Simulation summary

hexagonal Cu$_9$Mn$_3$La$_2$P$_7$ [P-6]
functional: r2SCAN meta-GGA
bulk modulus B: 113 GPa

orthorhombic Cu$_3$PtBa$_4$ [Pmm2]
functional: r2SCAN meta-GGA
bulk modulus B: 20 GPa